According to r²SCAN, the (102) surface of ErMn2Ge2 in I4/mmm has an electron work function of 3.83 eV.

At the GGA-PBEsol level, a (110) slab of AuPtCaSr (around 8 angstroms thick, outermost gold swapped out for copper) (remark: doubtful: the k-mesh, or the interpolation on it, may be too coarse) shows an electron work function of 2.85 eV.

According to r²SCAN, the Co7Sc4Ge6(100) surface in #229 (Sc4Co2-terminated, with Ge beneath) has an electron work function of 3.76 eV.

At the r2SCAN+rVV10 level, the InSb2Se6(20-21) surface in #162 shows an electron work function of 5.02 eV.

At the r²SCAN level, the (101) surface of SrRh2Ge2 in I4/mmm (ending in half a plane of Sr over Rh) shows an electron work function of 2.74 eV.

According to r²SCAN, the V2Gd2O7(110) surface in #227 (GdVO3-terminated, with 2 O beneath) has an electron work function of 3.73 eV.

According to r²SCAN, the L12 Ir3Sc(110) surface in #221 has an electron work function of 4.42 eV.

According to r²SCAN, the (001) surface of Ca5Pt2 in C2/c (ending in half a plane of Ca over Ca and CaPt) has an electron work function of 2.76 eV.

At the r2SCAN+D3(BJ) level, the In4SbSe3(100) surface in #139 (film thickness 14.7 Å) shows an electron work function of 4.18 eV.

According to r²SCAN, the Ga4LaSr(0001) surface in #191 (terminated by a half layer of Sr, with 2 Ga beneath) has an electron work function of 1.91 eV.

At the r²SCAN level, the Ga6Fe6Y(101) surface in #71 (YFe2Ga2-terminated, with Ga beneath) shows an electron work function of 3.84 eV.

At the GGA-PBEsol level, the (112) surface of CaNiPd2 in P4/mmm shows an electron work function of 2.71 eV.